First-principles data

r2SCAN+rVV10 run on C12H8Br2N2O2Ru (space group Pc) finished: energy above hull = 202 meV/atom, cohesive energy = 5.26 eV/atom, density = 2.28 g/cm³
DD-RSH-CAM run on sodium silver oxide NaAgO (space group Cmme) finished: calculated band gap = 2.76 eV
DFT (r2SCAN) run on yttrium palladium zinc silicide Y2Pd4ZnSi3 (space group P-4m2) finished: resistivity times mean free path along worst axis = 22.9 ×10⁻¹⁶ Ω m²
hybrid DFT (HSE06) run on Mg2GaSbN4 (space group Pmn21), silicon substitutional on gallium finished: transition level above valence band (+1/0) = 2.61 eV, transition level below conduction band (+1/0) = 0.03 eV
DFT (r2SCAN) run on Sc-Ni-Cu compound Sc2Ni3Cu4 (space group Fmmm) finished: volume = 13.1 Å³/atom
r2SCAN + spin-orbit coupling run on ringwoodite (magnesium orthosilicate), holes finished: Seebeck coefficient at 600 K (doping 1e+18 per cm³) = 906 μV/K, Seebeck coefficient at 600 K (doping 1e+19 per cm³) = 708 μV/K, Seebeck coefficient at 600 K (doping 1e+20 per cm³) = 510 μV/K, Seebeck coefficient at 600 K (doping 1e+21 per cm³) = 311 μV/K
DFT (r2SCAN) run on Ta-Ir-Ga compound TaIr2Ga (space group P4/mmm) finished: density of states within about 0.4 eV of the Fermi level = 0.394 states/eV per atom
hybrid DFT (HSE06) run on ThScCBi (space group P4/nmm) finished: calculated band gap = 0.00 eV